formula & symmetry & method & remark & result \\
\hline
SnHf3O8 & C2/m & DFT (PBE) & - & unit cell volume (24 atoms) 304.6 Å³; volume per atom 12.69 Å³ \\
ZrSc$_4$Mg & P4/mmm, tetragonal & DFT (PBEsol) & - & unit cell volume 138.2 Å³; number of formula units Z 1 \\
MoPbP$_2$O$_8$ & C2/c, monoclinic & r2SCAN+U & - & unit cell volume 1303 Å³; number of formula units Z 8; volume per atom 13.57 Å³ \\
Ta2SiC & R-3m & DFT (LDA) & - & unit cell volume (hexagonal axes, Z = 3) 162.3 Å³; volume per atom 13.53 Å³ \\
Bi2SnS5 & C2/m & DFT (r2SCAN) & - & unit cell volume (32 atoms) 795.5 Å³ \\
ZnTe & F-43m & PET-MAD-S 1.6 (machine-learned potential) & - & unit cell volume (8 atoms) 228.2 Å³; volume per atom 28.52 Å³ \\
SnTlSbBr$_6$ & P312, trigonal & DFT (PBEsol) & - & unit cell volume 329.5 Å³; number of formula units Z 1; volume per atom 36.61 Å³ \\
Pb$_2$BeMgP$_4$ & I-4, tetragonal & DFT (PBEsol) & - & unit cell volume (Z = 2) 370.9 Å³; volume per atom 23.18 Å³ \\
tetragonal HfO$_2$ & - & DFT (PBEsol) & - & unit cell volume 65.38 Å³; number of formula units Z 2 \\
YRh2In5 & Immm & DFT (r2SCAN) & - & unit cell volume 345.9 Å³; number of formula units Z 2 \\
MoCoCuAl6 & I4mm & DFT (r2SCAN) & - & unit cell volume 293.0 Å³; number of formula units Z 2 \\
GaPtTiLi & P4/nmm, tetragonal & PET-OMAD-S (machine-learned potential) & - & unit cell volume 117.7 Å³; number of atoms in the cell 8 \\
La2CoC4 & Ibam & DFT (r2SCAN) & - & unit cell volume 423.4 Å³; number of formula units Z 4 \\
Sc5Pt4In & P4/mmm & DFT (r2SCAN) & - & unit cell volume 187.2 Å³; number of formula units Z 1 \\
GdCuHg$_7$Cd$_3$Te$_4$Se$_8$ & #1 & r2SCAN+rVV10 & - & unit cell volume (Z = 1) 729.4 Å³; volume per atom 30.39 Å³ \\
BiGaIn$_5$ & P4/mmm, tetragonal & DFT (r2SCAN) & - & unit cell volume (7 atoms) 188.7 Å³ \\
SnSiGe$_2$O$_8$ & P-1, triclinic & MS2 & - & unit cell volume 115.9 Å³; number of atoms in the cell 12 \\
Mg2CdSnO4 & Imm2 & SevenNet-0 (machine-learned potential) & - & unit cell volume (Z = 2) 269.0 Å³; volume per atom 16.81 Å³ \\
alpha-V$_2$Zn$_2$O$_7$ & - & DFT (r2SCAN) & - & unit cell volume (Z = 4) 579.5 Å³ \\
SnRhHf & Pnma, orthorhombic & r2SCAN+rVV10 & - & unit cell volume 226.9 Å³; number of atoms in the cell 12 \\
CuMnNi$_2$ & C2/c, monoclinic & PET-OMat-S (machine-learned potential) & not the ground state & unit cell volume (16 atoms) 186.1 Å³ \\
NiAs-type MoN & - & DFT (PBE) & - & unit cell volume (Z = 2) 40.24 Å³ \\
La2Fe2P2N & C2/m & DFT (r2SCAN) & - & unit cell volume (14 atoms) 244.9 Å³ \\
Zn$_2$PdNi & I4/mmm, tetragonal & DFT (r2SCAN) & - & unit cell volume (Z = 2) 102.6 Å³ \\